Computed values

Measurements on OsP2 (Pnnm) find a heat capacity of 71.14 J/(mol K) (orthorhombic, 298 K). With r²SCAN, we obtain for marcasite-type osmium diphosphide (OsP2) (space group Pnnm, #58) a constant-volume heat capacity at 50 K of 6.9 J/(mol K), a constant-volume heat capacity at 100 K of 24.6 J/(mol K), a constant-volume heat capacity at 200 K of 50.4 J/(mol K), a constant-volume heat capacity at 298 K of 61.5 J/(mol K), a constant-volume heat capacity at 600 K of 71.1 J/(mol K) and a constant-volume heat capacity at 1000 K of 73.5 J/(mol K).
Calculations on WMnFeAl (space group F-43m, #216) with PBEsol+DMFT yield a Sommerfeld parameter γ of 1.448 mJ/(mol K²).
Calculations on GeSbSe (space group Pnna, #52) with r2SCAN+rVV10 yield a constant-volume heat capacity at 50 K of 30.3 J/(mol K), a constant-volume heat capacity at 100 K of 51.6 J/(mol K), a constant-volume heat capacity at 200 K of 66.9 J/(mol K), a constant-volume heat capacity at 298 K of 71.1 J/(mol K), a constant-volume heat capacity at 600 K of 73.8 J/(mol K) and a constant-volume heat capacity at 1000 K of 74.4 J/(mol K).
With r²SCAN, we obtain for Si7C5 (space group P31m, #157) a coefficient of linear expansion at 300 K averaged over the three principal axes of 2.599 ppm/°C, a mode-averaged Grüneisen parameter at T = 300 K of 0.692, a Cp (300 K) of 180.0 J/(mol K) and a third-law entropy at 298.15 K of 122.5 J/(mol K).
Calculations on VTaSiC3 (space group P3m1, #156) with PBEsol+DMFT yield a Sommerfeld parameter γ of 8.472 mJ/(mol K²).
Calculations on lutetium carbodiimide (Lu2(CN2)3) (space group R-3c, #167) with r2SCAN, harmonic yield a ratio of the frequencies just above and just below the lowest phonon gap in r2SCAN (1 for a gapless spectrum) of 1.11, a vibrational zero-point energy at the r²SCAN level of 108.0 meV per atom and a r2SCAN vibrational entropy at 298 K of 208 J/(mol K).
With PBEsol+DMFT, we obtain for Ni4In6BiSb (space group Amm2) a Sommerfeld parameter γ of 15.48 mJ/(mol K²).
With r²SCAN, we obtain for V5Se4 (space group C2/m, #12) an E_hull of 63 meV per atom, an atomization energy per atom of 4.60 eV atom⁻¹, a density of states at the Fermi energy of 0.02 per eV per atom, a γ_bare of 0.54 mJ/(mol K²) and a ρ of 5.73 g/cm³.
Calculations on PdPt9Sb2 (space group P4/mmm, #123) with r²SCAN yield an E_hull of 59 meV per atom, an atomization energy per atom of 5.16 eV atom⁻¹, a density of states at the Fermi energy of 0.69 per eV per atom, a γ_bare of 19.4 mJ/(mol K²), a ρ of 18.05 g/cm³ and a DFT+SOC formation energy of -0.106 eV atom⁻¹.
With r2SCAN+rVV10, we obtain for C63Si37 glass (density 2.143 g/cm³) (remark: a learned potential made the glass) a vibrational entropy at 300 K of 1.35 k_B per atom and a ZPE of 112 meV per atom.
With PBEsol+DMFT, we obtain for SrMgPd2Si2 (space group P-3m1, #164) a Sommerfeld parameter γ of 5.688 mJ/(mol K²).
Calculations on SrCaMgAsP (space group Cmc2_1, #36) with r²SCAN yield a lowest Γ-point phonon frequency excluding acoustic modes (imaginary reported as negative) of 80.99 cm-1, a coefficient of linear expansion at 300 K averaged over the three principal axes of 13.34 ppm/°C, a mode-averaged Grüneisen parameter at T = 300 K of 1.201, a Cp (300 K) of 117.80 J/(mol K) and a third-law entropy at 298.15 K of 160.80 J/(mol K).